compound, symmetry, theory, ΔE_f [eV/atom]
AuCe2Ni3Sn4, No. 115, DFT (r2SCAN), -0.6
Al2Mn2Pa, No. 139, DFT (r2SCAN), -0.1
Ag4RuSc5, No. 123, DFT (r2SCAN), -0.4
Ca2CrP3, No. 2, DFT (r2SCAN), -0.8